At the r2SCAN level, Ag2Bi2S3Cl2 (space group P-1) shows an E above hull of 0.0 meV atom⁻¹, a crystal binding energy relative to isolated atoms of 3.00 eV/atom, a ρ of 6.06 g/cc and a ΔH_f (incl. SOC) of -0.511 eV/atom.